First-principles data

- GaMo₂O₈Re [Cm]: DFT-r2SCAN net moment per formula unit 0.00 μB
- As₄Ge₃ [P-43m]: r²SCAN+rVV10 net moment per formula unit 0.00 μB
- AlGaLi₄Mg₂ [R3m]: DFT-r2SCAN net moment per formula unit 0.00 μB
- AlOI [Pca21]: r²SCAN+rVV10 net moment per formula unit 0.00 μB
- Co₂FePd [P4mm]: DFT-PBE (remark: another spin order may be lower) net moment per formula unit 6.51 μB
- CoMnNi₂Pt₂ [P2/m]: DFT-PBEsol (remark: another spin order may be lower) net moment per formula unit 6.67 μB
- NPtZr₂ [Cmcm]: DFT-r2SCAN net moment per formula unit 0.00 μB
- Co3ZnGe2 [P6/mmm]: DFT-r2SCAN net moment per formula unit 0.00 μB
- CuFeKSe₂ [I-4m2]: DFT-r2SCAN net moment per formula unit 0.00 μB
- KBiP2Se6 [P21]: r²SCAN+rVV10 net moment per formula unit 0.00 μB
- NiPd [R-3m]: DFT (LDA) (remark: doubtful) net moment per formula unit 1.04 μB
- tetradymite Bi₂STe₂: DFT-PBE net moment per formula unit 0.00 μB
- Zr8O3N9 [R-3]: DFT-r2SCAN net moment per formula unit 0.00 μB
- AlBi₂FeS₆ [R3]: DFT-HSE06 (remark: another spin order may be lower) net moment per formula unit 5.0 μB
- Ba₂GeO₆Zr [R-3m]: DFT-r2SCAN net moment per formula unit 0.00 μB
- Cs₂NiRhS₄ [P2/c]: DFT-HSE06 (remark: another spin order may be lower) net moment per formula unit 1.00 μB
- Nb₂NiO₉Sr₃ [P-3m1]: DFT-PBEsol (remark: other calculations of this phase find no net moment) net moment per formula unit 2.00 μB
- AlBO₄Sr [P-6]: DFT-r2SCAN net moment per formula unit 0.00 μB
- B2 RuAl [Pm-3m]: PBE+D3 net moment per formula unit 0.00 μB
- Ba₉Mg₄N [I4/m]: DFT-r2SCAN net moment per formula unit 0.00 μB
- Fe6PdNi5 [Cmmm]: DFT-PBEsol net moment per formula unit 19.33 μB
- Br₆Cs₂KSb [Fm-3m]: DFT-r2SCAN net moment per formula unit 0.00 μB
- As₃Be₄Rb [P4/mmm]: DFT-r2SCAN net moment per formula unit 0.00 μB
- As₇BiNd₈O₃₂ [P1]: DFT-HSE06 (remark: 4f moments left out) net moment per formula unit 0.00 μB
- VCoSi [P-62m]: DFT-PBEsol net moment per formula unit 0.00 μB
- C₃Hg₂Ti₅ [R-3m]: DFT-r2SCAN net moment per formula unit 0.00 μB
- La₂Rh₄Sb₃Zn [P-4m2]: DFT-r2SCAN net moment per formula unit 0.00 μB
- CuRhTe₄ [P2/m]: DFT-r2SCAN net moment per formula unit 0.00 μB
- MnInMoO4 [Imma]: r²SCAN+U net moment per formula unit 0.00 μB
- MoTaTi [I4mm]: DFT-r2SCAN net moment per formula unit 0.00 μB
- SbSnTa₆ [Pm-3]: DFT-r2SCAN net moment per formula unit 0.00 μB
- Ge₂KO₆V [C2/c]: r²SCAN+U net moment per formula unit 2.0 μB